First-principles data

We ran r2SCAN+rVV10 on PtGe(101) grown on BeSiN$_{2}$(010), lattice match 2 (remark: this method failed a lab check: work of separation) and found that its work of interfacial separation is 1.79 J m⁻².